First-principles data

Cu5Pt3 [P4/mmm]; SevenNet-l3i5 (machine-learned potential); conventional cell volume (Z = 1) 107.4 Å³